First-principles data

compound; symmetry; method; volume-normalised absorption cross-section of a small spherical particle in water over 400–700 nm [μm²/μm³]; volume-normalised absorption cross-section of a small spherical particle in water over 700–1350 nm [μm²/μm³]
Zr6AuIn; Pm-3; r2SCAN meta-GGA; 16; 3.1
Ca3AgSn12; P4/mmm; r2SCAN meta-GGA; 9.0; 1.5
ZrCuSiAs; P4/nmm; r2SCAN meta-GGA; 12; 5.0
Y2Ir3GaSi4; P-4m2; r2SCAN meta-GGA; 19; 6.0
Ta5CrFe4; P4/mmm; r2SCAN meta-GGA; 9.9; 4.4
Ta4In; C2/m; r2SCAN meta-GGA; 12; 4.3
Co7Zn; Fm-3m; r2SCAN meta-GGA; 17; 3.6
NiPdAuSn; F-43m; r2SCAN meta-GGA; 22; 7.6
LaCo4Ga; P-6m2; r2SCAN meta-GGA; 18; 4.9
ScNi4B; P6/mmm; r2SCAN meta-GGA; 17; 4.0
SrIr2In2; P21/m; r2SCAN meta-GGA; 20; 4.5
La4YGa5; P4/mmm; r2SCAN meta-GGA; 15; 3.5